DFT results

## ScPd$_2$Zn [P4/mmm, tetragonal]
r2SCAN meta-GGA results
cell volume: 63.36 Å³
number of formula units Z: 1

## Cu$_{10}$SnGe [C2/m, monoclinic]
DFT (PBEsol) results
cell volume: 298.8 Å³
number of formula units Z: 2
volume per atom: 12.45 Å³

## Mg3Rh2PtIn3 [P-62m]
DFT (PBEsol) results
cell volume: 156.7 Å³
number of atoms in the cell: 9

## calcite-type FeBO$_3$
r2SCAN meta-GGA results
remark: not the ground state
cell volume (hexagonal axes, Z = 6): 270.6 Å³

## AlBNSb [Pmm2, orthorhombic]
HSE06 hybrid DFT results
cell volume (4 atoms): 57.10 Å³

## CaMgBeN$_2$ [P2$_1$/c, monoclinic]
r2SCAN meta-GGA results
cell volume: 235.6 Å³
number of formula units Z: 4
volume per atom: 11.78 Å³

## SrMgGa$_4$ [P-6m2, hexagonal]
r2SCAN meta-GGA results
cell volume: 126.9 Å³
number of formula units Z: 1

## WZrSi$_2$O$_8$ [Pm, monoclinic]
DFT (PBE) results
cell volume: 120.6 Å³
number of formula units Z: 1